| formula | space group | functional | heat of formation [eV/atom] |
|---|---|---|---|
| Ti4Ni2Pd3 | C2/m, no. 12 | DFT-r2SCAN | -0.44 |